r2SCAN predicts that Na12Sr2Ca(CN2)9 in P-3m1 has a unit cell volume of 591.4 Å³, a number of atoms in the cell of 42 and a volume per atom of 14.08 Å³. PBEsol gives Hf2ZrTiSi4 in Pm a cell volume of 130.7 Å³, a number of formula units Z of 1 and a volume per atom of 16.34 Å³. PET-MAD-S 1.6 (machine-learned potential) gives Ba2CaF6 in Immm a unit cell volume (18 atoms) of 315.6 Å³. SevenNet-l3i5+D3(BJ) (machine-learned potential) gives PbZnSeTe in R3m a unit-cell volume (hexagonal axes) of 797.7 Å³ and a number of atoms in the cell of 24. r2SCAN+rVV10 predicts that TiMo3Se8 in Imm2 has a unit-cell volume of 504.1 Å³ and a number of formula units Z of 2. r2SCAN gives ordered Ba0.5Sr0.5Pd5 in Pmmm a cell volume of 227.3 Å³ and a number of atoms in the cell of 12. r2SCAN gives Co3AgN in Pm-3m a cell volume (5 atoms) of 55.70 Å³. r2SCAN predicts that ordered Ta0.5Nb0.5Mo in Fm-3m has a cell volume of 266.4 Å³, a number of atoms in the cell of 16 and a volume per atom of 16.65 Å³. PBE gives LaNiZnSi in Cmmm a cell volume (Z = 4) of 305.5 Å³. r2SCAN predicts that pyrochlore La2Ti2O7 in Fd-3m has a volume of the unit cell (Z = 8) of 1133 Å³ and a volume per atom of 12.88 Å³. MACE-MPA-0 (machine-learned potential) gives La3In4Cl in I4/mcm a conventional cell volume of 918.6 Å³ and a number of atoms in the cell of 32. PBEsol gives Fe3GaN in Pm-3m a unit-cell volume (Z = 1) of 49.96 Å³. PBEsol predicts that NaSb in Fm-3m has a unit cell volume of 233.0 Å³ and a number of atoms in the cell of 8. MACE-MPA-0 (machine-learned potential) predicts that MgLaYO4 in I4mm has a unit cell volume (Z = 2) of 183.5 Å³. PBEsol predicts that LaSi2NbO8 in I-4m2 has a conventional cell volume (24 atoms) of 282.9 Å³. r2SCAN predicts that Li2MnReO6 in R3 has a unit cell volume (hexagonal axes, Z = 6) of 598.8 Å³ and a volume per atom of 9.980 Å³.